Formula	Space group	System	Method	(+/0) donor level above the valence band [eV]	(+/0) donor level below the conduction band [eV]	(0/4-) transition level above the valence band [eV]	(0/4-) transition level below the conduction band [eV]
Li4Ta3NbO12	R3	Li on Nb's site	hybrid DFT (HSE06)	1.70	3.48	2.02	3.17